{"formula": "Hf3ZnO", "sg": "Cmcm, No. 63", "xc": "r2SCAN+rVV10", "volume of the unit cell [Å³]": 320.2, "number of formula units Z": 4}
{"formula": "Sc4TeS3Se", "sg": "P-1, No. 2", "xc": "MACE-MPA-0 (machine-learned potential)", "cell volume V [Å³]": 388.3, "number of formula units Z": 2}
{"formula": "FeBiO4", "sg": "I41md, No. 109", "xc": "GGA-PBEsol", "conventional cell volume (24 atoms) [Å³]": 293.7}
{"formula": "B2 RuTi", "sg": "Pm-3m, No. 221", "xc": "GGA-PBE", "unit cell volume [Å³]": 29.43, "number of atoms in the cell": 2}
{"formula": "In3AlN2As2", "sg": "C2, No. 5", "xc": "PET-OMAD-S (machine-learned potential)", "volume of the conventional unit cell [Å³]": 309.6, "number of formula units Z": 2, "volume per atom [Å³]": 19.35}
{"formula": "TaMoC2", "sg": "P2, No. 3", "xc": "HSE", "unit-cell volume (4 atoms) [Å³]": 43.00, "volume per atom [Å³]": 10.75}
{"formula": "BiCuSeO", "sg": "P4/nmm", "xc": "PET-OMAD-S (machine-learned potential)", "volume of the unit cell (8 atoms) [Å³]": 135.0}
{"formula": "Cs3TbEr2Se6", "sg": "C2/m, No. 12", "xc": "r2SCAN+rVV10", "unit cell volume (24 atoms) [Å³]": 755.8, "volume per atom [Å³]": 31.49}
{"formula": "FePdPt2", "sg": "P4/mmm, No. 123", "xc": "GGA-PBEsol", "remark": "not the ground state", "unit cell volume [Å³]": 56.84, "number of formula units Z": 1}
{"formula": "Y2IrAgC", "sg": "P4/mmm, No. 123", "xc": "MS0", "conventional cell volume (5 atoms) [Å³]": 96.55}
{"formula": "calcite-type iron(III) borate", "xc": "r2SCAN+rVV10", "conventional cell volume (hexagonal axes) [Å³]": 266.1, "number of atoms in the cell": 30}
{"formula": "MnP-type IrSi", "sg": "Pnma", "xc": "GGA-PBEsol", "volume of the unit cell [Å³]": 111.8, "number of atoms in the cell": 8, "volume per atom [Å³]": 13.98}
{"formula": "Cs3GaS3", "sg": "C2/m, No. 12", "xc": "r²SCAN", "volume of the conventional unit cell (28 atoms) [Å³]": 995.1}
{"formula": "LaScAu", "sg": "P4/nmm, No. 129", "xc": "r2SCAN+rVV10", "conventional cell volume (Z = 2) [Å³]": 156.8}
{"formula": "ScInYGaN4", "sg": "P2/m, No. 10", "xc": "WC", "unit-cell volume (8 atoms) [Å³]": 97.81}
{"formula": "BiIn2Te3", "sg": "P-3m1", "xc": "r2SCAN+rVV10", "unit cell volume [Å³]": 190.1, "number of atoms in the cell": 6, "volume per atom [Å³]": 31.69}